Computed values

When larnite (Ca2SiO4) is calculated with Slack's formula on r2SCAN's elastic constants, the κ_lat at 300 K from Slack's equation is 4.85 W/(m·K).